Formula	Symmetry	Method	Remark	Ratio of bulk to shear moduli (K/G)	Speed of sound (longitudinal) [km s⁻¹]	Transverse sound velocity [km s⁻¹]	Mean sound velocity vm [km s⁻¹]	θD [K]	Minimum phonon thermal conductivity [W/m·K]
LaMg2Ga4	Immm	r2SCAN meta-GGA	metallic, and in good metals electrons carry most of the heat	1.65	4.68	2.71	3.01	321	0.72
tetragonal V₂CrB₂	P4/mbm, No. 127	r2SCAN meta-GGA	metallic, and in good metals electrons carry most of the heat	1.15	9.62	6.11	6.72	947	2.7
Na4Al3Ge3O12I	P-43n	r2SCAN meta-GGA	-	2.32	5.46	2.86	3.20	372	0.95
triclinic NiIn₂Se₄	P1, No. 1	r2SCAN+rVV10	-	2.27	3.33	1.75	1.96	197	0.43
monoclinic AuSbTe₄	C2/m, No. 12	r2SCAN+rVV10	metallic, and in good metals electrons carry most of the heat	2.11	2.60	1.40	1.57	149	0.31
tetragonal Y₂CuGa₅	I4mm, No. 107	r2SCAN meta-GGA	metallic, and in good metals electrons carry most of the heat	1.44	4.49	2.69	2.98	332	0.77
hexagonal Ti₆VTe₂	P6̄2m, No. 189	r2SCAN meta-GGA	metallic, and in good metals electrons carry most of the heat	2.35	5.42	2.82	3.16	359	0.90
tetragonal CrIrSbO₆	P4₂nm, No. 102	r2SCAN+U	-	2.23	6.97	3.69	4.13	556	1.6